First-principles data

crystal  symmetry  functional  remark  result
delafossite SmCuO2  -  r2SCAN  4f moments left out  magnetic moment 0.00 μB per formula unit
Re3SiAs6  I4/mmm  r²SCAN+rVV10  -  magnetic moment 0.00 μB/formula unit
BaEuCu2Se2F2  P4mm  r2SCAN  -  total magnetic moment per formula unit 7.00 μB
Sr3LaP3  R3c  r²SCAN+rVV10  -  total spin moment 0.00 μB per formula unit
SrPd2Ge2  I4/mmm  r2SCAN  -  net magnetic moment 0.00 μB per formula unit
CuNiPt2  P-1  HSE06  doubtful; another spin order may be lower  net magnetic moment 1.64 μB/formula unit
Hf4Zr4Ir4Co3Ni  P-43m  HSE06  not the ground state  magnetic moment 6.02 μB/formula unit
NdCd6  P4/mmm  r2SCAN  4f moments left out  total spin moment 0.00 μB per formula unit
Li3Rh  P-3m1  r²SCAN+D4  -  total magnetic moment per formula unit 0.57 μB
Cd2Zn2Te3Se  Cmm2  r2SCAN  -  total spin moment 0.00 μB per formula unit
CdZn2P2  P-3m1  r²SCAN+rVV10  -  magnetic moment 0.00 μB per formula unit
PbLu2O4  Cmcm  PBE  -  net moment 0.00 μB/formula unit